Within r2SCAN, monoclinic AuSr₂Si₂ (space group C2/m) is found to have a plasma frequency of 2.45 eV, a rms Fermi velocity of 3.70 ×10⁵ m/s, a resistivity times mean free path of 33.5 ×10⁻¹⁶ Ω m², a lowest plasma frequency of 1.51 eV, a highest plasma frequency of 3.34 eV and a resistivity times mean free path along best axis of 20.1 ×10⁻¹⁶ Ω m².
Within r2SCAN, Co13Pt3 (space group P-6m2) is found to have a plasma frequency of 5.34 eV, a rms Fermi velocity of 3.95 ×10⁵ m/s, a resistivity times mean free path of 10.4 ×10⁻¹⁶ Ω m², a lowest plasma frequency of 5.27 eV, a highest plasma frequency of 5.47 eV and a resistivity times mean free path along best axis of 10.2 ×10⁻¹⁶ Ω m².
Within r2SCAN, rhombohedral Zn₂Ag₁₅Sr₂ (space group R3̄m) is found to have a plasma frequency of 5.01 eV, a rms Fermi velocity of 7.49 ×10⁵ m/s, a resistivity times mean free path of 15.8 ×10⁻¹⁶ Ω m², a lowest plasma frequency of 4.57 eV, a highest plasma frequency of 5.79 eV and a resistivity times mean free path along best axis of 12.7 ×10⁻¹⁶ Ω m².
Within r2SCAN, cubic IrRhTi₂ (space group Fm3̄m) is found to have a plasma frequency of 4.19 eV, a rms Fermi velocity of 3.37 ×10⁵ m/s and a resistivity times mean free path of 10.4 ×10⁻¹⁶ Ω m².
Within r2SCAN, orthorhombic RhNi₂Mo (space group Pnma) is found to have a plasma frequency of 3.21 eV, a rms Fermi velocity of 2.69 ×10⁵ m/s, a resistivity times mean free path of 14.2 ×10⁻¹⁶ Ω m², a lowest plasma frequency of 2.57 eV, a highest plasma frequency of 3.57 eV and a resistivity times mean free path along best axis of 11.1 ×10⁻¹⁶ Ω m².
orthorhombic Ag₂SbSe₃ (space group Cmc2₁) was studied in r²SCAN+rVV10, where its plasma frequency equals 1.82 eV, its rms Fermi velocity equals 2.36 ×10⁵ m/s, its resistivity times mean free path equals 37.2 ×10⁻¹⁶ Ω m², its lowest plasma frequency equals 1.39 eV, its highest plasma frequency equals 2.41 eV and its resistivity times mean free path along best axis equals 21.5 ×10⁻¹⁶ Ω m².
Within r2SCAN, Mg2Ag5In3 (space group C2/m) is found to have a plasma frequency of 6.17 eV, a rms Fermi velocity of 10.4 ×10⁵ m/s, a resistivity times mean free path of 14.1 ×10⁻¹⁶ Ω m², a lowest plasma frequency of 5.31 eV, a highest plasma frequency of 6.86 eV and a resistivity times mean free path along best axis of 12.1 ×10⁻¹⁶ Ω m².
tetragonal ZnCu₂Pd₅Y₂ (space group P4/mbm) was studied in r2SCAN, where its plasma frequency equals 3.34 eV, its rms Fermi velocity equals 4.39 ×10⁵ m/s, its resistivity times mean free path equals 21.4 ×10⁻¹⁶ Ω m², its lowest plasma frequency equals 2.67 eV, its highest plasma frequency equals 4.38 eV and its resistivity times mean free path along best axis equals 13.7 ×10⁻¹⁶ Ω m².
orthorhombic Rh₄Y₃P₄ (space group Immm) was studied in r2SCAN, where its plasma frequency equals 2.76 eV, its rms Fermi velocity equals 3.57 ×10⁵ m/s, its resistivity times mean free path equals 25.0 ×10⁻¹⁶ Ω m², its lowest plasma frequency equals 1.90 eV, its highest plasma frequency equals 3.51 eV and its resistivity times mean free path along best axis equals 16.3 ×10⁻¹⁶ Ω m².
monoclinic In₁₃Pd₆Yb₂ (space group C2/m) was studied in r2SCAN, where its plasma frequency equals 3.86 eV, its rms Fermi velocity equals 6.07 ×10⁵ m/s, its resistivity times mean free path equals 21.1 ×10⁻¹⁶ Ω m², its lowest plasma frequency equals 2.45 eV, its highest plasma frequency equals 5.24 eV and its resistivity times mean free path along best axis equals 11.9 ×10⁻¹⁶ Ω m².
cubic SnSbF₆ (space group Fm3̄m) was studied in r2SCAN, where its plasma frequency equals 2.84 eV, its rms Fermi velocity equals 5.15 ×10⁵ m/s and its resistivity times mean free path equals 32.9 ×10⁻¹⁶ Ω m².
orthorhombic IrZrMg (space group Pnma) was studied in r2SCAN, where its plasma frequency equals 3.90 eV, its rms Fermi velocity equals 4.32 ×10⁵ m/s, its resistivity times mean free path equals 14.6 ×10⁻¹⁶ Ω m², its lowest plasma frequency equals 3.21 eV, its highest plasma frequency equals 4.22 eV and its resistivity times mean free path along best axis equals 12.6 ×10⁻¹⁶ Ω m².